{"formula": "K2SrCu", "sg": "P-3m1", "xc": "phonons alone in r2SCAN, at 300 K", "mean free path of conduction electrons at room temperature with the r2SCAN meta-GGA [nm]": 35.6}
{"formula": "antiperovskite La3InN", "sg": "Pm-3m", "xc": "phonons alone in r2SCAN, at 300 K", "mean free path of conduction electrons at room temperature with the r2SCAN meta-GGA [nm]": 6.8}
{"formula": "B4P3TiV4", "sg": "P-6m2, no. 187", "xc": "phonons alone in r2SCAN, at 300 K", "mean free path of conduction electrons at room temperature with the r2SCAN meta-GGA [nm]": 10.4}